Computed values

- AlGaMo (0001) surface (P3_212): DFT (r2SCAN) (remark: on (0001), next to Al and Mo) energy of H2's fragments side by side in r2SCAN -0.70 eV